Computed values

* rock-salt potassium hydride: AM05 shear modulus (Hill average) 10.23 GPa, Young's modulus (Hill average) 24.39 GPa, elastic constant C11 27.00 GPa, elastic constant C12 6.26 GPa, elastic constant C44 10.14 GPa
* ScPt2Cu (I4/mmm): r2SCAN plasma frequency 5.19 eV, rms Fermi velocity 6.94 ×10⁵ m/s, resistivity times mean free path 13.2 ×10⁻¹⁶ Ω m², lowest plasma frequency 4.97 eV, highest plasma frequency 5.60 eV, resistivity times mean free path along best axis 11.2 ×10⁻¹⁶ Ω m²
* Ga(SO4)F (C2/c), electrons as charge carriers: r2SCAN+SOC Seebeck coefficient at 900 K (doping 1e+18 per cm³) -551 μV/K, Seebeck coefficient at 900 K (doping 1e+19 per cm³) -354 μV/K, Seebeck coefficient at 900 K (doping 1e+20 per cm³) -170 μV/K
* Na2ThGeSe4 (P2/m): r2SCAN+rVV10 electron mass (at 2° from [101]) 0.64 m_e, electron mass (along b) 0.68 m_e, electron mass (at 2° from [10−1]) 7.1 m_e
* SrAg10In2 (Fmmm): r2SCAN field gradient Vzz (In) -4.28 ×10²¹ V/m², field gradient's asymmetry (In) 0.64, quadrupole coupling size (In) 80.0 MHz, highest NQR line (In) 12.9 MHz
* Zn5CN2 (P1): r2SCAN+rVV10 volume 14 Å³ per atom
* InSbO4 (I41md): r2SCAN shear modulus 75 GPa, Young's modulus 199 GPa
* Gd2US5 (Pnma), (001) surface plane, S-terminated, with S and 2 S beneath: r2SCAN surface energy 0.5 J/m²
* Na3Ca2PaTe6 (C2/m): r2SCAN+rVV10 shifted to the HSE06 gap calculated onset above band gap 0.22 eV, onset of direct absorption at 10 per μm 2.69 eV, direct absorption at 589 nm 0.00 per μm, efficiency of an ideal solar cell 0.5 μm thick by direct absorption 12.6 %
* neptunium tetrachloride (I4_1/amd), (101) surface plane, Cl-terminated, with Cl and 2 Cl beneath, from the bulk band edges: r2SCAN+rVV10 surface ionization energy 7.6 eV
* sodium borohydride (P4_2/nmc), Si(B) defect: r2SCAN with HSE06 band edges (remark: further charges may be stable) zero phonon line (hole capture at charge -1) 5.15 eV, relaxation energy (hole capture at charge -1) 1.44 eV, mean phonon energy (hole capture at charge -1) 93 meV, lower bound on the Huang Rhys factor (hole capture at charge -1) 15.5, classical barrier to nonradiative capture (hole capture at charge -1) 2.40 eV, emission peak if radiative (hole capture at charge -1) 3.71 eV
* NbP2S6 (P1): r2SCAN+rVV10 elastic constant (C44) 8.8 GPa, elastic constant (C55) 8.5 GPa, elastic constant (C66) 25.1 GPa, elastic constant (C14) 0.0 GPa, elastic constant (C15) 2.9 GPa, elastic constant (C16) 0.1 GPa
* CuSn(NH3)2(OH)6 (P-1): r2SCAN+rVV10 bulk modulus 42 GPa
* LiWIn26P26 (Cm): r2SCAN density 4.81 g/cm³, energy above competing phases 110 meV/atom, cohesive energy 3.23 eV/atom
* Pt7LiCu4 (Pmm2): HSE06 density of states within about 0.4 eV of the Fermi level 0.461 states/eV per atom
* ordered Mg0.8Hg0.2O (C2/m): PBEsol lowest optical phonon at the zone centre (negative if imaginary) 80.96 cm⁻¹, mean electronic relative permittivity 4.337, mean lattice thermal conductivity at 300 K 4.351 W/(m K), mean lattice thermal conductivity at 300 K with a single isotope of each element 4.394 W/(m K), long-wavelength refractive index (mean over directions) 2.083
* ordered Ba0.5Sr0.5Ni2Ge (P-6m2): r2SCAN wavelength (dip in reflectance) 600 nm, reflectance (dip in reflectance) 42 %
* Cs2MgI2Br2 (I4/mmm): r2SCAN shifted to the HSE06 gap+SOC refractive index at 589 nm (across c) 1.84, refractive index at 589 nm (along c) 1.81
* BiRh2Se2 (P2_1/m): r2SCAN permittivity at 633 nm (ε1) 2.2, permittivity at 633 nm (ε2) 20
* P6/mmm ZrB2(11-20) deposited on I-42m Ag2BaGeS4(100): r2SCAN+rVV10 shortest distance across 1.87 Å, interface dipole -0.89 eV
* CuCdO2 (C2/m), start: HSE06: spin-polarised G0W0@HSE06 (with r2SCAN+U's spin-orbit coupling added) band gap by G0W0 from HSE06 with spin-orbit coupling 2.30 eV, splitting of the conduction edge between the spins by G0W0 from HSE06 with spin-orbit coupling 0.00 eV, margin from the conduction edge up to the lowest empty d level by G0W0 from HSE06 with spin-orbit coupling 1.24 eV
* AgCuGeSe3 (Cc): r2SCAN+SOC (remark: The undoped crystal's own electrons and holes change the coefficient by 10 μV/K or more up to 10¹⁹ per cm³ at 300 K, up to 10²⁰ at 600 K and up to 10²⁰ at 900 K, and the second set's often at heavier doping and lower temperature too. Those values, of which some even have their sign reversed, hang on the gap, and on giving electrons and holes the same relaxation time. r2SCAN usually makes a gap too narrow. HSE06 gives these bands a gap of 0.41 eV) undoped conductivity over relaxation time (best conducting, 300 K) 0.69 ×10¹⁸ per Ω m s, undoped conductivity over relaxation time (best conducting, 600 K) 2.6 ×10¹⁸ per Ω m s, undoped conductivity over relaxation time (best conducting, 900 K) 5.9 ×10¹⁸ per Ω m s, undoped conductivity over relaxation time (second, 300 K) 0.30 ×10¹⁸ per Ω m s, undoped conductivity over relaxation time (second, 600 K) 1.3 ×10¹⁸ per Ω m s, undoped conductivity over relaxation time (second, 900 K) 2.8 ×10¹⁸ per Ω m s
* Sr2PtP (P21/m): r2SCAN+rVV10 reflectance (450 nm) 33 %, reflectance (550 nm) 42 %, reflectance (633 nm) 44 %, reflectance (650 nm) 44 %
* CoPtNi3Al5 (P4mm), neutral V(Al) defect (site 5 of 5), 40-atom cell: PBEsol density of states within about 0.4 eV of the Fermi level 0.494 states/eV per atom
* PdNiSn2 (P4mm), +4.5% biaxial strain in the (001) plane: HSE06 density of states within about 0.2 eV of the Fermi level 0.297 states/eV per atom, mean Fermi velocity 7.796 10⁵ m/s
* NdZn3 (Pnma): r2SCAN superconducting temperature at other mu star without 4f moments (0.10) 3.4 K, superconducting temperature at other mu star without 4f moments (0.16) 1.7 K
* TiMo3N4 (P-6m2): PET-OMAD-S (machine-learned potential) volume 10 Å³ per atom
* Y2CoPd (P4/mmm): r2SCAN interband ε2 (0.5 eV) 18, interband ε2 (0.75 eV) 9.4, interband ε2 (1 eV) 14, interband ε2 (1.25 eV) 16, interband ε2 (1.5 eV) 16, interband ε2 (2 eV) 16
* ordered K0.5Na0.5S (P-62m): r2SCAN+rVV10 shifted to the HSE06 gap calculated onset above band gap 2.06 eV, onset of direct absorption at 10 per μm 5.19 eV, direct absorption at 589 nm 0.00 per μm, efficiency of an ideal solar cell 0.5 μm thick by direct absorption 1.7 %
* Mg6HfS8 (Fm-3m), (210) surface plane, Mg2HfS4-terminated, with Mg4S4 beneath, from the bulk band edges: r2SCAN surface electron affinity 3.4 eV
* MnInAl (Pmmm): PET-OMat-S (machine-learned potential) volume 18 Å³ per atom
* CaMn3O6 (P21/c): r2SCAN+U shear modulus 71 GPa, Young's modulus 181 GPa